DFT results

Compound & Symmetry & Case & experiment & Functional & Remark & Result \\
\hline
(1 0 -1)-oriented monoclinic MnF3 surface & C2/c & top layer F, then MnF & - & r2SCAN+U & - & surface energy per unit area 0.54 J m-2 \\
hexagonal InPt2Tb & P6_3/mmc & - & - & r2SCAN meta-GGA & - & unscreened Drude plasma energy 4.78 eV; lowest unscreened intraband plasma energy over electric-field directions 4.23 eV; lowest plasmon energy 12.55 eV; plasmonic FOM (−Re ε/Im ε) at 633 nm 0.30; solar absorptance of an opaque sample 39 %; luminous transmittance of a 10 nm thick film 34 % \\
CaCoTi(PO4)3 & R3c & - & - & Boltzmann equation in r2SCAN+U & without scattering by spins & lattice thermal conductivity anisotropy κ_max/κ_min at 300 K (r2SCAN+U, BTE) 1.02; κ_lat along the lowest-conductivity axis (T = 300 K, BTE, r²SCAN+U) 1.83 W m⁻¹ K⁻¹; average κ_lat (r2SCAN+U, 300 K) 1.86 W m⁻¹ K⁻¹ \\
orthorhombic CaB5O7F3 & Cmc2_1 & - & - & r2SCAN meta-GGA & - & average on-site force constant of Ca 107 N/m; average on-site force constant of B 610 N/m; average on-site force constant of O 473 N/m; average on-site force constant of F 204 N/m \\
K2TbTmTe4 & P2/m & - & - & r2SCAN+rVV10 & 4f levels left out & hull distance 1 meV/atom; density ρ 5.51 g/cm3; E_form (SOC) -1.631 eV atom⁻¹ \\
Co3Ga2Ge & Cmmm & - & - & r2SCAN meta-GGA & without LO-TO splitting & highest phonon wavenumber at q = 0 (without LO–TO splitting) 266 1/cm \\
triclinic SnTi4O10 & P-1 & p-type transport & - & r2SCAN + SOC & - & Seebeck coefficient at 600 K and a carrier concentration of 1e+18 cm⁻³ 663 μV/K; Seebeck coefficient at 600 K and a carrier concentration of 1e+19 cm⁻³ 465 μV/K; Seebeck coefficient at 600 K and a carrier concentration of 1e+20 cm⁻³ 270 μV/K; Seebeck coefficient at 600 K and a carrier concentration of 1e+21 cm⁻³ 104 μV/K \\
HgCdS2 & P-4m2 & - & - & HSE06 + SOC & - & 900 K thermoelectric power (TEP) without doping -438 μV/K \\
tetragonal SnIr2Zr2Li2Ge & P-4m2 & - & - & r2SCAN shifted to the HSE06 gap & - & refractive index in the long-wavelength limit 3.85; ε_inf 14.8; refractive index at 589 nm 4.54; birefringence Δn at long wavelengths 0.013; birefringence value (Δn) at λ = 589 nm 0.043; photon energy hν at the 1 per micron onset of direct absorption 2.54 eV \\
orthorhombic Cu3PSe2S2 & Pmn2_1 & p-type transport & - & r2SCAN + SOC & The undoped crystal's own electrons and holes change the coefficient by 10 μV/K or more up to 10¹⁹ per cm³ at 900 K, and the second set's often at heavier doping and lower temperature too. Those values hang on the gap, and on giving electrons and holes the same relaxation time. r2SCAN usually makes a gap too narrow. HSE06 gives these bands a gap of 1.56 eV & Seebeck coefficient at 300 K and a carrier concentration of 1e+18 cm⁻³ 544 μV/K; Seebeck coefficient at 300 K and a carrier concentration of 1e+19 cm⁻³ 348 μV/K; Seebeck coefficient at 300 K and a carrier concentration of 1e+20 cm⁻³ 172 μV/K; Seebeck coefficient at 300 K and a carrier concentration of 1e+21 cm⁻³ 64 μV/K \\
tetragonal TiBa3O5 & I4/mcm & - & - & r2SCAN shifted to the HSE06 gap & - & real part of the refractive index at 589 nm with the electric field perpendicular to c 1.98; refractive index nc at 589 nm 2.00 \\
karrooite (Ti2MgO5) & Cmcm & temperature: 300, carriers: holes, doping: 19 & band gap = 3.4 eV (pseudobrookite) & r2SCAN+U & - & calculated band-gap energy (incl. SOC) 3.44 eV \\
tetragonal PtAl & P4/mmm & - & - & HSE06 hybrid DFT & - & volume 14.4 Å^3/atom \\
monoclinic Re3RbCl10 & C2/m & - & - & r2SCAN+rVV10 & - & number of electrons in occupied 4p states per Rb atom 6.0; Rb 4p-band center vs. VBM (occupied states) -9.51 eV; number of electrons in occupied 5d states per Re atom 5.2; Re 5d-band center vs. VBM (occupied states) -3.48 eV; number of electrons in occupied 3p states per Cl atom 5.3; Cl 3p-band center vs. VBM (occupied states) -3.20 eV \\
melt-quenched amorphous In0.79Ga0.14W0.07Ox & - & - & - & r2SCAN+rVV10 & a learned potential made the glass & density ρ 6.743 g/cm3; modulus of elasticity in tension 109.392 GPa; avg. CN of cations 5.561; mean bond distance 2.112 angstrom; E_form -1.865 eV atom⁻¹ \\
rhombohedral Al2In2Sc3N7 & R-3m & +2% biaxial strain in the (0001) plane & - & HSE06 hybrid DFT & - & softest optical mode frequency at q = 0 (negative if unstable) 74.45 1/cm \\
α-Fe2SiO4 & - & - & formation enthalpy = -1480 kJ/mol (orthorhombic) & r2SCAN+U & - & E_form -2.20 eV atom⁻¹ \\
orthorhombic AlFeSc & Imma & - & - & r2SCAN meta-GGA & - & reflectance at 450 nm 48 %; reflectance at 550 nm 52 %; reflectance at 633 nm 55 %; reflectance at 650 nm 55 % \\
hexagonal AlMg15 & P-6m2 & - & - & r2SCAN meta-GGA & metallic, and in good metals electrons carry most of the heat & Pugh's ductility index (B/G) 1.79; longitudinal speed of sound 6.28 km s⁻¹; transverse sound velocity 3.55 km s⁻¹; Debye-averaged speed of sound 3.95 km s⁻¹; Debye temperature 419 K; κL,min 0.95 W m⁻¹ K⁻¹ \\
LaY2NC2 & P-3m1 & +2% biaxial strain in the (0001) plane, other dimensions held & - & DFT (PBEsol) & - & softest optical mode frequency at q = 0 (negative if unstable) 101.5 1/cm \\
LiCo5Al6 & P-3m1 & - & - & r2SCAN meta-GGA & - & density ρ 5.57 g/cm3; ΔE vs. competing phases 28 meV/atom; energy of cohesion 4.35 eV atom⁻¹; N(EF) 0.27 per eV per atom \\
orthorhombic AlY5Ge5 & Cmcm & - & - & r2SCAN meta-GGA & - & electronic density of states at the Fermi level N(EF) 0.45 per eV per atom \\
monoclinic SnAu8Ag2 & C2/m & - & - & r2SCAN meta-GGA & - & Au–Au nearest-neighbor distance 2.86 angstrom; dNN(Ag–Au) 2.88 angstrom; dNN(Au–Sn) 2.90 angstrom \\
monoclinic Ca3Si2O6(OH)2·2H2O & Cc & - & refractive index = 1.62 (afwillite, powder, mean index) & HSE06 hybrid DFT & - & ε_inf 2.61; optical index n 1.62; birefringence Δn 0.016; optical reflectivity at photon energies below Eg 0.055; electronic polarizability αe 17.8 Å³ per formula unit \\
GdAu3Al7 & R-3c & - & - & r2SCAN meta-GGA & - & plasma frequency ωp 3.34 eV; Fermi-surface rms average of vF 6.48 ×10⁵ m/s; bulk resistivity × electron mean free path 30.4 ×10⁻¹⁶ Ω m²; smallest intraband plasma frequency 2.19 eV; largest intraband plasma frequency 3.79 eV; ρλ along the most favorable axis 24.4 ×10⁻¹⁶ Ω m² \\
tetragonal ZnAg2Y3 & P4/mmm & - & - & r2SCAN meta-GGA & - & bulk modulus K 70 GPa \\
BaCaMgSb2 & Cmc21 & - & - & r2SCAN+rVV10 & - & specific heat at constant volume at 298 K 0.269 J/(g K) \\
orthorhombic YbLaS3 & Pnma & at 600 K & - & r2SCAN meta-GGA & - & third-order anharmonic force in classically sampled thermal configurations as a percent of the harmonic force 28; Γ_4ph as a percentage of Γ_total for heat-carrying phonons 22; percent of lattice heat conduction due to interband phonon tunneling 27 \\
orthorhombic GeSe2 & Fdd2 & - & - & r2SCAN+rVV10 & - & Pugh's ductility index (B/G) 1.64; longitudinal speed of sound 2.94 km s⁻¹; transverse sound velocity 1.70 km s⁻¹; Debye-averaged speed of sound 1.89 km s⁻¹; Debye temperature 183 K; κL,min 0.37 W m⁻¹ K⁻¹ \\
trigonal W5Ta4 & P-3m1 & - & - & EAM (force field) & - & volume 16.7 Å^3/atom \\
diamond (C) & - & H at an interstitial site adjacent to H at an interstitial site (H_i–H_i) & - & HSE06 hybrid DFT & shallow levels aren't counted & only thermodynamically stable charge state 0 e \\
BeO (11−20) (wurtzite type)/Ga (010) interface & - & - & - & r2SCAN+rVV10 & - & interface spacing 2.72 angstrom \\